Computed values

At the r²SCAN level, Sr3AlHO4 (I4/mcm) shows a Fröhlich coupling constant α for holes of 6.07 and a mean LO phonon frequency ωLO of 55 meV. According to r²SCAN+rVV10 and r²SCAN, SrH4P2O6 (P-1) has a Fröhlich coupling constant α for holes of 10.4 and a mean LO phonon frequency ωLO of 54 meV. According to r²SCAN+rVV10 and r²SCAN, magnesium bismuth antimonide (Mg3BiSb) (P-1) has a Fröhlich coupling constant α for holes of 0.703, a polaron binding energy for holes of 21 meV, a polaronic hole mass of 0.62 mₑ and a mean LO phonon frequency ωLO of 29 meV. According to r²SCAN+rVV10 and r²SCAN, TiSn6F16 (C2/c) has a Fröhlich coupling constant α for holes of 9.42 and a mean LO phonon frequency ωLO of 37 meV. At the r²SCAN level, niobium cobalt arsenide (Nb4Co5As5) (I-4) shows a Fröhlich coupling constant α for holes of 0.573, a polaron binding energy for holes of 24 meV and a mean LO phonon frequency ωLO of 42 meV. According to r²SCAN, monoclinic NaSbS2 (C2/c) has a Fröhlich coupling constant α for holes of 1.32, a polaron binding energy for holes of 38 meV, a polaronic hole mass of 0.48 mₑ and a mean LO phonon frequency ωLO of 28 meV. According to r²SCAN+rVV10 and r²SCAN, Sr(HSeO3)2 (P-1) has a Fröhlich coupling constant α for holes of 6.19 and a mean LO phonon frequency ωLO of 45 meV. According to r²SCAN, Er2SiO4Se (Pbcm) has a Fröhlich coupling constant α for holes of 4.17, a polaron binding energy for holes of 190 meV and a mean LO phonon frequency ωLO of 42 meV. According to r²SCAN, Ca2GaNbO6 (C2/m) has a Fröhlich coupling constant α for holes of 4.18, a polaron binding energy for holes of 333 meV and a mean LO phonon frequency ωLO of 75 meV. At the r²SCAN+rVV10 and r²SCAN level, Bi2Sn3Te6 (R-3m) shows a Fröhlich coupling constant α for holes of 0.320, a polaron binding energy for holes of 4.5 meV, a polaronic hole mass of 0.19 mₑ and a mean LO phonon frequency ωLO of 14 meV.